First-principles data

With r2SCAN+SOC, we obtain for SrCa2BN3 (space group P4/mmm) (remark: The undoped crystal's own electrons and holes change the coefficient by 10 μV/K or more up to 10¹⁹ per cm³ at 600 K and up to 10¹⁹ at 900 K, and the second set's often at heavier doping and lower temperature too. Those values, of which some even have their sign reversed, hang on the gap, and on giving electrons and holes the same relaxation time. r2SCAN usually makes a gap too narrow. HSE06 gives these bands a gap of 0.87 eV) an undoped electrical conductivity over relaxation time along the a axis at room temperature of 0.00028 ×10¹⁸ per Ω m s, an undoped electrical conductivity over relaxation time along the a axis at 600 K of 0.067 ×10¹⁸ per Ω m s, an undoped electrical conductivity over relaxation time along the a axis at 900 K of 0.51 ×10¹⁸ per Ω m s, a ratio of c-axis electrical conductivity to relaxation time at room temperature without doping of 0.00023 ×10¹⁸ per Ω m s, a ratio of c-axis electrical conductivity to relaxation time at 600 K without doping of 0.054 ×10¹⁸ per Ω m s and a ratio of c-axis electrical conductivity to relaxation time at 900 K without doping of 0.41 ×10¹⁸ per Ω m s.
Calculations on tetragonal PbCs2Cl4Br2 (space group I4/mmm, tetragonal) with DFT-r2SCAN yield a lowest optical phonon frequency at Γ (imaginary shown as negative) of 32.85 cm-1.
Calculations on V_As^0 (site 1 of 4) in orthorhombic Ga7P3As4 (space group Imm2, orthorhombic) (28-atom simulation cell, with respect to the elemental phases) with MACE-MPA-0 (machine-learned potential) yield a formation energy of 2.64 eV.
In experiments on TaB2 (P6/mmm), a = 3.09, c = 3.28 Å (C32). With DFT-HSE06, we obtain for hexagonal tantalum diboride a unit-cell parameter a of 3.076 Å and a unit-cell parameter c of 3.310 Å.
With DFT-r2SCAN, we obtain for Y5RhZn4 (space group P4/mmm) a shear modulus μ of 35.7 GPa, a modulus of elasticity in tension of 92.1 GPa, a negative ratio of transverse to axial strain of 0.29, a density of 6.09 g/cc, a bulk modulus B of 72.5 GPa and a universal anisotropy index A^U of 0.31.
With DFT-r2SCAN, we obtain for ScZrAg4 (space group P4/mmm) (remark: metallic, and in good metals electrons carry most of the heat) a Pugh's ductility index (B/G) of 2.96, a longitudinal sound velocity of 4.35 km/s, a shear wave velocity of 2.10 km/s, a Debye velocity of 2.36 km/s, a Debye temp. of 265 K and a minimum lattice thermal conductivity κ_min of 0.68 W/m-K.
Calculations on cuspidine (Ca4Si2O7F2) (at T = 300 K) with DFT-r2SCAN yield a cubic force at classical thermal amplitudes (% of harmonic) of 15, a percentage contribution of four-phonon processes to the scattering of heat-carrying phonons of 23 and a percentage contribution of tunneling to thermal conductivity of 51.
Calculations on triclinic C38H34N6O2 (space group P-1, triclinic) with r2SCAN+rVV10 yield an average Bader volume of C of 10.3 Å3, an average Bader volume of H of 6.2 Å3, an average Bader volume of O of 16.3 Å3 and an average Bader volume of N of 18.9 Å3.